According to vdW-DF, CuAl2-type Ta2Ni [I4/mcm] has a lowest optical phonon at the zone centre (negative if imaginary) of 70.20 cm⁻¹.
According to r2SCAN+rVV10 with HSE06 band edges, tetragonal SnO2(100) on trigonal La2O2S(01-11) has a valence offset (film less substrate) of -2.30 eV and a conduction offset (film less substrate) of -3.53 eV.
According to r2SCAN, ordered Ge0.5Si0.5O2 [I-4] has an energy above hull of 50 meV/atom, a cohesive energy of 5.69 eV/atom and a density of 2.98 g/cm³.
According to r2SCAN, Ag2Po [P21/c] has a resistivity times mean free path along worst axis of 250 ×10⁻¹⁶ Ω m².
At the r2SCAN+rVV10 level, orthorhombic Ag2GeS3(110) covered by antiperovskite Ti3AlC(100) shows a shortest distance across of 2.03 Å and an interface dipole of -0.55 eV.
At the r2SCAN level, K2TeO2F4 [I4/m] shows an electron density of states mass of 0.92 m_e, an effective density of conduction states at 300 K of 2.2e+19 per cm³, a distance to the next conduction band of 3.96 eV, a hole mass of 12 m_e, a hole density of states mass of 30 m_e and an effective density of valence states at 300 K of 4.1e+21 per cm³.
According to HSE06, Ba2CdAsBi (1 1 0) [Cmc21] (d_slab = 18.3 Å) has a surface energy of 0.60 J/m².
At the r2SCAN level, the (110) surface of Mg2SnO4 [P4122] (ending in half a plane of Mg over MgO2) shows a filled surface states above valence top of 0.60 eV and a tensile surface stress averaged over directions of 0.5 N/m.
At the HSE06 + SOC level, hole transport in Ba5Ti2N6 [P-1] shows a Seebeck coefficient at 300 K (doping 1e+18 per cm³) of 704 μV/K, a Seebeck coefficient at 300 K (doping 1e+19 per cm³) of 505 μV/K, a Seebeck coefficient at 300 K (doping 1e+20 per cm³) of 307 μV/K and a Seebeck coefficient at 300 K (doping 1e+21 per cm³) of 110 μV/K.
According to r2SCAN, Cu8O7 [I-4m2] has a magnetic moment of 0.00 μB per atom.
According to r2SCAN, Ba2NbO3N [Immm] has an energy above hull of 44 meV/atom, a cohesive energy of 6.02 eV/atom and a density of 6.27 g/cm³.
At the r2SCAN level, CuCrHfSe4 [Imma] shows an elastic constant (C44) of 39.8 GPa, an elastic constant (C55) of 35.0 GPa and an elastic constant (C66) of 25.5 GPa.
At the PBEsol level, M-YTaO4 (pressurized to 4.5 GPa) shows a lowest optical phonon at the zone centre (negative if imaginary) of 119.9 cm⁻¹.
According to r2SCAN, CaPO3 [P21/c] (at 300 K) has a frequency below which heat is carried (50%) of 55 cm-1 and a frequency below which heat is carried (90%) of 132 cm-1.
According to r2SCAN+rVV10, YZr2Te3 [P-6m2] (remark: the magnetic order is undecided) has a magnetic moment of 0.14 μB per atom.
According to r2SCAN, CaPdGa6 [P4/mmm] (same cell size and shape as CaPdAl6) has a lowest optical phonon at the zone centre (negative if imaginary) of 60.50 cm⁻¹.